At the HSE06+D3 level, BaCdOTe (R3m) shows a volume of the conventional unit cell (hexagonal axes, Z = 3) of 324.4 Å³ and a volume per atom of 27.03 Å³.
According to DFT-LDA, cristobalite-type BPO4 (I-4) has a volume of the conventional unit cell (Z = 2) of 121.7 Å³.
At the DFT (PBE) level, Ti8N (P-3m1) shows a volume of the conventional unit cell of 143.4 Å³ and a number of atoms in the cell of 9.
At the PET-OMat-S (machine-learned potential) level, cubic PdIr3 (Pm-3m) shows a volume of the conventional unit cell (Z = 1) of 58.69 Å³.
At the r2SCAN meta-GGA level, Heusler PbPd2Lu shows a volume of the conventional unit cell of 310.7 Å³, a number of atoms in the cell of 16 and a volume per atom of 19.42 Å³.
According to HSE12s, Pb2SnS3 (Immm) has a volume of the conventional unit cell (Z = 2) of 309.9 Å³.
According to r2SCAN meta-GGA, Ti2WMoCo8 (P3m1) (remark: doubtful) has a volume of the conventional unit cell of 148.0 Å³ and a number of atoms in the cell of 12.
According to SG4, orthorhombic RuB2 has a volume of the conventional unit cell of 52.88 Å³ and a number of formula units Z of 2.